Calculated properties

| Crystal | Space group | Method | Result |
|---|---|---|---|
| SnSe2 | Fdd2 | DFT-PBEsol | unit cell volume 2428 Å³; number of formula units Z 24 |
| SnAl2CdP4 | I-42m | DFT-r2SCAN | unit cell volume 365.0 Å³; number of atoms in the cell 16 |
| In2MgSe4 | I422 | BEEF-vdW | cell volume (Z = 2) 386.4 Å³ |
| C6H6Br2N2O | P-1 | r2SCAN+D3(BJ) | unit cell volume 395.7 Å³; number of formula units Z 2 |